First-principles data

1. Ta7V3O20 in Cmmm: r2SCAN modulus of rigidity 97 GPa, Young's modulus 252 GPa
2. Y3Co7Al2 in No. 166: r2SCAN modulus of rigidity 49.8 GPa, Young's modulus 131 GPa, lateral contraction ratio ν 0.31, D_calc 6.69 g/cm3, B 117 GPa, universal elastic anisotropy index 0.64
3. CuZn2GaTe4 in No. 121: r2SCAN+rVV10 modulus of rigidity 26.6 GPa, Young's modulus 68.7 GPa, lateral contraction ratio ν 0.29, D_calc 5.85 g/cm3, B 54.8 GPa, universal elastic anisotropy index 0.69
4. Mg3BN3 in P63/mmc: r2SCAN+rVV10 modulus of rigidity 40 GPa, Young's modulus 108 GPa
5. Rb2AuBi in No. 63: r2SCAN+rVV10 modulus of rigidity 6 GPa, Young's modulus 16 GPa
6. NaSr3RhO6 in R-3c: r2SCAN modulus of rigidity 52.4 GPa, Young's modulus 134 GPa, lateral contraction ratio ν 0.28, D_calc 5.26 g/cm3, B 103 GPa, universal elastic anisotropy index 0.10
7. Ba3In2MoO9 in No. 164: r2SCAN modulus of rigidity 75.4 GPa, Young's modulus 192 GPa, lateral contraction ratio ν 0.27, D_calc 6.77 g/cm3, B 141 GPa, universal elastic anisotropy index 0.00
8. Ti2TaPt in No. 40: r2SCAN modulus of rigidity 95.2 GPa, Young's modulus 245 GPa, lateral contraction ratio ν 0.29, D_calc 12.1 g/cm3, B 194 GPa, universal elastic anisotropy index 0.24